| crystal | symmetry | theory | result |
|---|---|---|---|
| Cu2O3 | Fdd2 | r2SCAN meta-GGA | cell volume (Z = 8) 392.0 Å³ |
| Pt6Zn5In | Immm | r2SCAN meta-GGA | cell volume 353.5 Å³; number of atoms in the cell 24 |
| NiWS4 | P2/c | r2SCAN meta-GGA | unit cell volume 199.2 Å³; number of formula units Z 2 |
| Mo3Te4 | R-3 | r2SCAN meta-GGA | cell volume (hexagonal axes, 42 atoms) 1109 Å³; volume per atom 26.41 Å³ |